[r2SCAN] OsSi2 (C2/m): energy above the hull (EAH) = 72 meV per atom, cohesive energy per atom = 6.23 eV per atom, density of states at the Fermi level = 0.09 per eV per atom, Sommerfeld parameter γ from the bare DOS at EF = 0.63 mJ/(mol K²), crystallographic density Dx = 9.64 g/cm3, DFT+SOC formation energy = -0.387 eV per atom; vs lab value: OsSi2 (Cmce): formation enthalpy -24.6 kcal/mol (298 K); OsSi2 (orthorhombic, Cmce): density 9.66 g/cm³ (X-ray density, X-ray diffraction)
[r2SCAN] Hf3V8Al (R3m): energy above the hull (EAH) = 88 meV per atom, cohesive energy per atom = 5.01 eV per atom, density of states at the Fermi level = 1.06 per eV per atom, Sommerfeld parameter γ from the bare DOS at EF = 30.0 mJ/(mol K²), crystallographic density Dx = 8.27 g/cm3, DFT+SOC formation energy = -0.008 eV per atom
[PBEsol+DMFT] CoNi2Al2, (001)-oriented slab, thickness: approx. 7 Å, indexing: ordered cell, substitution: Ag for outermost Ni: electronic heat capacity coefficient = 11.230 mJ/(mol K²)
[r2SCAN] Sc2Co3Si (R-3m): energy above the hull (EAH) = 37 meV per atom, cohesive energy per atom = 4.98 eV per atom, density of states at the Fermi level = 0.53 per eV per atom, Sommerfeld parameter γ from the bare DOS at EF = 7.56 mJ/(mol K²), crystallographic density Dx = 5.95 g/cm3